[HSE06+SOC] ordered Bi2Te0.5S2.5 [No. 12], conduction electrons: Seebeck coefficient at 900 K (doping 1e+18 per cm³) = -161 μV/K, Seebeck coefficient at 900 K (doping 1e+19 per cm³) = -208 μV/K, Seebeck coefficient at 900 K (doping 1e+20 per cm³) = -154 μV/K
[HSE06+SOC] calcium magnesium fluoride CaMg2F6 [No. 12], conduction electrons: Seebeck coefficient at 900 K (doping 1e+18 per cm³) = -566 μV/K, Seebeck coefficient at 900 K (doping 1e+19 per cm³) = -369 μV/K, Seebeck coefficient at 900 K (doping 1e+20 per cm³) = -182 μV/K
[r2SCAN+SOC] Ca2Ga2GeO7 [No. 4], p-type carriers (remark: The holes are so heavy that they may hop rather than move in bands, which the calculation assumes): Seebeck coefficient at 900 K (doping 1e+18 per cm³) = 837 μV/K, Seebeck coefficient at 900 K (doping 1e+19 per cm³) = 639 μV/K, Seebeck coefficient at 900 K (doping 1e+20 per cm³) = 440 μV/K, Seebeck coefficient at 900 K (doping 1e+21 per cm³) = 245 μV/K
[HSE06+SOC] barium bromate [No. 15], p-type carriers: Seebeck coefficient at 900 K (doping 1e+18 per cm³) = 832 μV/K, Seebeck coefficient at 900 K (doping 1e+19 per cm³) = 633 μV/K, Seebeck coefficient at 900 K (doping 1e+20 per cm³) = 435 μV/K, Seebeck coefficient at 900 K (doping 1e+21 per cm³) = 236 μV/K
[HSE06+SOC] CaSO4·2H2O [C2/c], electrons: Seebeck coefficient at 900 K (doping 1e+18 per cm³) = -557 μV/K, Seebeck coefficient at 900 K (doping 1e+19 per cm³) = -360 μV/K, Seebeck coefficient at 900 K (doping 1e+20 per cm³) = -174 μV/K
[HSE06+SOC] magnesium beryllium nitride MgBe2N2 [No. 164], conduction electrons: Seebeck coefficient at 900 K (doping 1e+18 per cm³) = -695 μV/K, Seebeck coefficient at 900 K (doping 1e+19 per cm³) = -497 μV/K, Seebeck coefficient at 900 K (doping 1e+20 per cm³) = -300 μV/K, Seebeck coefficient at 900 K (doping 1e+21 per cm³) = -118 μV/K
[r2SCAN+SOC] barium strontium gallium oxide BaSrGa4O8 [No. 44], conduction electrons: Seebeck coefficient at 900 K (doping 1e+18 per cm³) = -511 μV/K, Seebeck coefficient at 900 K (doping 1e+19 per cm³) = -315 μV/K, Seebeck coefficient at 900 K (doping 1e+20 per cm³) = -138 μV/K
[HSE06+SOC] HfSiTe [P4/nmm], holes: Seebeck coefficient at 900 K (doping 1e+18 per cm³) = -3 μV/K, Seebeck coefficient at 900 K (doping 1e+19 per cm³) = -3 μV/K, Seebeck coefficient at 900 K (doping 1e+21 per cm³) = -1 μV/K